First-principles data

With r²SCAN+rVV10, we obtain for amorphous Si87P13 oxide (remark: a learned potential made the glass; the cells have voids) an average Born dynamical charge of oxygen of -1.57 e, an average Born dynamical charge of phosphorus of 3.36 e and an average Born dynamical charge of silicon of 3.23 e.
Calculations on melt-quenched amorphous GeO2-ZrO2 (30 mol% ZrO2, balance GeO2) with r²SCAN+rVV10 (remark: a learned potential made the glass) yield an average Born dynamical charge of germanium of 3.51 e, an average Born dynamical charge of oxygen of -1.96 e and an average Born dynamical charge of zirconium of 4.85 e.